With SOGGA, we obtain for BaSrLi2Bi2Te6 (Pm) an average electron effective mass of 0.19 m₀.